At the HSE06 + SOC level, mobile electrons in GeSiSe₃ (C2/m) shows a Seebeck coefficient at 600 K and a carrier concentration of 1e+18 cm⁻³ of -511 uV/K, a Seebeck coefficient at 600 K and a carrier concentration of 1e+19 cm⁻³ of -315 uV/K, a Seebeck coefficient at 600 K and a carrier concentration of 1e+20 cm⁻³ of -138 uV/K and a Seebeck coefficient at 600 K and a carrier concentration of 1e+21 cm⁻³ of -70 uV/K.
According to r²SCAN + SOC, p-type carriers in C₇H₄N₃OTl (P-1) (remark: The holes are so heavy that they may hop rather than move in bands, which the calculation assumes) has a Seebeck coefficient at 600 K and a carrier concentration of 1e+18 cm⁻³ of 726 uV/K, a Seebeck coefficient at 600 K and a carrier concentration of 1e+19 cm⁻³ of 528 uV/K, a Seebeck coefficient at 600 K and a carrier concentration of 1e+20 cm⁻³ of 328 uV/K and a Seebeck coefficient at 600 K and a carrier concentration of 1e+21 cm⁻³ of 121 uV/K.
At the r²SCAN + SOC level, mobile electrons in β-SeO₂ shows a Seebeck coefficient at 600 K and a carrier concentration of 1e+18 cm⁻³ of -725 uV/K, a Seebeck coefficient at 600 K and a carrier concentration of 1e+19 cm⁻³ of -527 uV/K, a Seebeck coefficient at 600 K and a carrier concentration of 1e+20 cm⁻³ of -331 uV/K and a Seebeck coefficient at 600 K and a carrier concentration of 1e+21 cm⁻³ of -155 uV/K.
According to r²SCAN + SOC, electrons in NdPt3B (P4mm) (remark: The undoped crystal's own electrons and holes change the coefficient by 10 μV/K or more up to 10²⁰ per cm³ at 300 K, up to 10²¹ at 600 K and up to 10²¹ at 900 K, and the second set's often at heavier doping and lower temperature too. Those values hang on the overlap, and on giving electrons and holes the same relaxation time. r2SCAN can close a real gap. In the DFT code and without spin-orbit coupling, HSE06 gives these bands no gap) has a Seebeck coefficient at 600 K and a carrier concentration of 1e+18 cm⁻³ of -4 uV/K, a Seebeck coefficient at 600 K and a carrier concentration of 1e+19 cm⁻³ of -4 uV/K, a Seebeck coefficient at 600 K and a carrier concentration of 1e+20 cm⁻³ of -4 uV/K and a Seebeck coefficient at 600 K and a carrier concentration of 1e+21 cm⁻³ of -6 uV/K.
At the r²SCAN + SOC level, holes in FeSbS (P21/c) (remark: The undoped crystal's own electrons and holes change the coefficient by 10 μV/K or more up to 10¹⁸ per cm³ at 600 K and up to 10²⁰ at 900 K, and the second set's often at heavier doping and lower temperature too. Those values, of which some even have their sign reversed, hang on the gap, and on giving electrons and holes the same relaxation time. r2SCAN usually makes a gap too narrow) shows a Seebeck coefficient at 600 K and a carrier concentration of 1e+18 cm⁻³ of 568 uV/K, a Seebeck coefficient at 600 K and a carrier concentration of 1e+19 cm⁻³ of 602 uV/K, a Seebeck coefficient at 600 K and a carrier concentration of 1e+20 cm⁻³ of 408 uV/K and a Seebeck coefficient at 600 K and a carrier concentration of 1e+21 cm⁻³ of 216 uV/K.
At the r²SCAN + SOC level, mobile electrons in Ag₃AsS₄ (P-43n) (remark: The undoped crystal's own electrons and holes change the coefficient by 10 μV/K or more up to 10¹⁸ per cm³ at 900 K, and the second set's often at heavier doping and lower temperature too. Those values hang on the gap, and on giving electrons and holes the same relaxation time. r2SCAN usually makes a gap too narrow. HSE06 gives these bands a gap of 1.38 eV) shows a Seebeck coefficient at 600 K and a carrier concentration of 1e+18 cm⁻³ of -396 uV/K, a Seebeck coefficient at 600 K and a carrier concentration of 1e+19 cm⁻³ of -211 uV/K and a Seebeck coefficient at 600 K and a carrier concentration of 1e+20 cm⁻³ of -85 uV/K.
According to HSE06 + SOC, mobile electrons in antipolar orthorhombic HfO₂ has a Seebeck coefficient at 600 K and a carrier concentration of 1e+18 cm⁻³ of -717 uV/K, a Seebeck coefficient at 600 K and a carrier concentration of 1e+19 cm⁻³ of -519 uV/K, a Seebeck coefficient at 600 K and a carrier concentration of 1e+20 cm⁻³ of -321 uV/K and a Seebeck coefficient at 600 K and a carrier concentration of 1e+21 cm⁻³ of -135 uV/K.
At the HSE06 + SOC level, p-type carriers in Cd(H₂PO₃)₂·H₂O (P-1) shows a Seebeck coefficient at 600 K and a carrier concentration of 1e+18 cm⁻³ of 780 uV/K, a Seebeck coefficient at 600 K and a carrier concentration of 1e+19 cm⁻³ of 581 uV/K, a Seebeck coefficient at 600 K and a carrier concentration of 1e+20 cm⁻³ of 383 uV/K and a Seebeck coefficient at 600 K and a carrier concentration of 1e+21 cm⁻³ of 189 uV/K.